First-principles data

DFT-HSE06 run on Rh₂TeO₆ (P4₂/mnm) finished: κL along a at 300 K (HSE06, BTE) = 24.23 W/mK, phononic thermal conductivity κph parallel to the crystallographic b axis at 300 K from the BTE at the HSE06 level = 24.23 W/mK, BTE-predicted c-direction phonon thermal conductivity κph at 300 K in HSE06 = 44.18 W/mK, HSE06 BTE mean free path Λ50 at 50% thermal conductivity accumulation at 300 K = 58.0 nm, mean phonon thermal conductivity κph at 300 K for isotopically pure material (Boltzmann transport, HSE06) = 31.36 W/mK, HSE06-BTE ratio of four-phonon to total scattering for heat-conducting modes at T = 300 K = 17.9 %
DFT-HSE06 run on Sr₄ZrO₆ (R3̄c) finished: κL along a at 300 K (HSE06, BTE) = 2.04 W/mK, phononic thermal conductivity κph parallel to the crystallographic b axis at 300 K from the BTE at the HSE06 level = 2.04 W/mK, BTE-predicted c-direction phonon thermal conductivity κph at 300 K in HSE06 = 3.61 W/mK, HSE06 BTE mean free path Λ50 at 50% thermal conductivity accumulation at 300 K = 9.7 nm, mean phonon thermal conductivity κph at 300 K for isotopically pure material (Boltzmann transport, HSE06) = 2.57 W/mK, HSE06-BTE ratio of four-phonon to total scattering for heat-conducting modes at T = 300 K = 11.2 %
DFT-HSE06 run on InP3O9 (Cc) finished: κL along a at 300 K (HSE06, BTE) = 1.47 W/mK, phononic thermal conductivity κph parallel to the crystallographic b axis at 300 K from the BTE at the HSE06 level = 1.26 W/mK, BTE-predicted c-direction phonon thermal conductivity κph at 300 K in HSE06 = 1.49 W/mK, HSE06 BTE mean free path Λ50 at 50% thermal conductivity accumulation at 300 K = 15.5 nm, mean phonon thermal conductivity κph at 300 K for isotopically pure material (Boltzmann transport, HSE06) = 1.34 W/mK, HSE06-BTE ratio of four-phonon to total scattering for heat-conducting modes at T = 300 K = 38.1 %
DFT-HSE06 run on MgCdSi₂As₄ (I4̄) finished: κL along a at 300 K (HSE06, BTE) = 10.89 W/mK, phononic thermal conductivity κph parallel to the crystallographic b axis at 300 K from the BTE at the HSE06 level = 10.89 W/mK, BTE-predicted c-direction phonon thermal conductivity κph at 300 K in HSE06 = 9.68 W/mK, HSE06 BTE mean free path Λ50 at 50% thermal conductivity accumulation at 300 K = 278.0 nm, mean phonon thermal conductivity κph at 300 K for isotopically pure material (Boltzmann transport, HSE06) = 10.67 W/mK, HSE06-BTE ratio of four-phonon to total scattering for heat-conducting modes at T = 300 K = 11.0 %
DFT-HSE06 run on double perovskite La₂MgTiO₆ finished: κL along a at 300 K (HSE06, BTE) = 4.79 W/mK, phononic thermal conductivity κph parallel to the crystallographic b axis at 300 K from the BTE at the HSE06 level = 3.86 W/mK, BTE-predicted c-direction phonon thermal conductivity κph at 300 K in HSE06 = 4.73 W/mK, HSE06 BTE mean free path Λ50 at 50% thermal conductivity accumulation at 300 K = 76.3 nm, mean phonon thermal conductivity κph at 300 K for isotopically pure material (Boltzmann transport, HSE06) = 4.37 W/mK, HSE06-BTE ratio of four-phonon to total scattering for heat-conducting modes at T = 300 K = 5.0 %